Pca21 CoAsS (010) deposited on P-4m2 Ga2AsP (001) [zincblende (100)] | r2SCAN+rVV10 | shortest interfacial contact distance 2.38 Å
Fm-3m LaBi(100) on P42/mnm SnO2(110) | r2SCAN+rVV10 | shortest interfacial contact distance 2.28 Å | interfacial dipole -2.23 eV
Pm-3n V3Sb(110) on P-4m2 InGaAs2(100) [zincblende (110)] | r2SCAN+rVV10 | shortest interfacial contact distance 2.39 Å | interfacial dipole -0.69 eV
P-43m Cu3TaS4 (100) deposited on Cmc21 SrBi2Ta2O9 (100) | r2SCAN+rVV10 | shortest interfacial contact distance 2.01 Å
P63/mmc Mg (0001) deposited on Fm-3m LiBr (100) | r2SCAN+rVV10 | shortest interfacial contact distance 3.46 Å | interfacial dipole 0.143 eV
P63/mmc Ti2InN (0001) deposited on Fm-3m BaS (100), coincidence cell 2 | r2SCAN+rVV10 | shortest interfacial contact distance 2.47 Å | interfacial dipole 3.07 eV
Im-3m Ta (110) deposited on Pna21 BeSiN2 (010) | r2SCAN+rVV10 | shortest interfacial contact distance 2.32 Å | interfacial dipole 0.966 eV
Pm-3m ScAl3 (100) deposited on I-42d ZnSnSb2 (100) | r2SCAN+rVV10 | shortest interfacial contact distance 2.53 Å | interfacial dipole -0.812 eV
Cmcm CrB (010) deposited on Pna21 ZnCl2 (010) | r2SCAN+rVV10 | shortest interfacial contact distance 2.17 Å | interfacial dipole -1.30 eV
Pnma ZrPtGe (001) deposited on I4/mmm KAgO (110) | r2SCAN+rVV10 | shortest interfacial contact distance 1.91 Å | interfacial dipole 2.35 eV
R3m InSe(0001) on Fd-3m Si(111) | r2SCAN+rVV10 | shortest interfacial contact distance 2.31 Å
R-3m CuRhO2 (10-14) deposited on P-421m BaS3 (100) | r2SCAN+rVV10 | shortest interfacial contact distance 2.07 Å
R-3m Sb(0001) on P42/mnm GeO2(100) | r2SCAN+rVV10 | shortest interfacial contact distance 2.98 Å | interfacial dipole -1.53 eV
Fm-3m PrH2 (110) deposited on Pnma Sr2Sn (100) | r2SCAN+rVV10 | shortest interfacial contact distance 2.40 Å | interfacial dipole -0.22 eV
Fd-3m La2Sn2O7 (100) deposited on Fd-3m C (100) | r2SCAN+rVV10 | shortest interfacial contact distance 1.22 Å
Pm-3m FeNi3 (111) deposited on Cmc21 Si2N2O (010) | r2SCAN+rVV10 | shortest interfacial contact distance 2.03 Å | interfacial dipole -0.19 eV
Fm-3m Pd(111) on P-3m1 BaMg2Sb2(0001) | r2SCAN+rVV10 | shortest interfacial contact distance 2.58 Å | interfacial dipole 1.83 eV
Im-3m W (110) deposited on Fd-3m Ge (110) | r2SCAN+rVV10 | shortest interfacial contact distance 2.47 Å | interfacial dipole 0.188 eV
P3221 SiO2 (01-11) deposited on Pm-3m RbAu (110) | r2SCAN+rVV10 | shortest interfacial contact distance 2.32 Å
P43212 SiO2 (001) deposited on Fm-3m LuN (100) | r2SCAN+rVV10 | shortest interfacial contact distance 1.69 Å | interfacial dipole 1.31 eV
P41212 SiO2 (100) deposited on Pnna GeAsSe (001), coincidence cell 2 | r2SCAN+rVV10 | shortest interfacial contact distance 2.09 Å
Fm-3m Ni(100) on P-31m BaSb2O6(10-12) | r2SCAN+rVV10 | shortest interfacial contact distance 1.97 Å | interfacial dipole 0.56 eV
Fm-3m TiN(100) on R-3m RbHoS2(10-14) | r2SCAN+rVV10 | shortest interfacial contact distance 2.47 Å | interfacial dipole 0.31 eV
Pm-3m Ba3SnO(100) on I41/a CaMoO4(001) | r2SCAN+rVV10 | shortest interfacial contact distance 2.62 Å | interfacial dipole -1.38 eV
Fm-3m VN (100) deposited on Cmcm AgCuS (010) | r2SCAN+rVV10 | shortest interfacial contact distance 2.45 Å | interfacial dipole -1.32 eV
Fm-3m Au (111) deposited on P21/m TiS3 (001), coincidence cell 2 | r2SCAN+rVV10 | shortest interfacial contact distance 2.81 Å | interfacial dipole 0.223 eV
Fm-3m YP (100) deposited on I23 Bi12GeO20 (110) | r2SCAN+rVV10 | shortest interfacial contact distance 2.17 Å | interfacial dipole 0.29 eV
P63/mmc Ti (10-11) deposited on Cm AlGa3N4 (010) [wurtzite (11-20)] | r2SCAN+rVV10 | shortest interfacial contact distance 1.95 Å | interfacial dipole 0.11 eV
P41212 SiO2 (101) deposited on Pbcm PbO (100) | r2SCAN+rVV10 | shortest interfacial contact distance 2.32 Å
Fm-3m Ni (111) deposited on R-3m RbNdS2 (0001) | r2SCAN+rVV10 | shortest interfacial contact distance 3.31 Å | interfacial dipole 2.86 eV
Im-3m Mo (100) deposited on R-3c Al2O3 (01-12) | r2SCAN+rVV10 | shortest interfacial contact distance 2.19 Å | interfacial dipole 0.593 eV
Pm-3m FeCo (110) deposited on P4/nmm SrTiN2 (001) | r2SCAN+rVV10 | shortest interfacial contact distance 1.97 Å | interfacial dipole 3.26 eV